First-principles data

r2SCAN, from the optical spectrum run on Ir4GeP (P4/mmm) finished: intraband plasma frequency = 7.90 eV
r2SCAN, from the optical spectrum run on ZrNbSb (I4/mmm, No. 139) finished: intraband plasma frequency = 3.43 eV
r2SCAN, from the optical spectrum run on ScNi2Si2 (I4/mmm, No. 139) finished: intraband plasma frequency = 5.09 eV
r2SCAN, from the optical spectrum run on NbPt2 (Immm) finished: intraband plasma frequency = 6.35 eV